Crystal, Symmetry, Functional, Result
Pb2GeSn, Pmm2, r²SCAN+rVV10+SOC, cell volume 276.5 Å³; number of atoms in the cell 8; volume per atom 34.56 Å³
SrTiF5, "P2_1/c, #14", DFT-r2SCAN, volume of the conventional unit cell (Z = 4) 451.6 Å³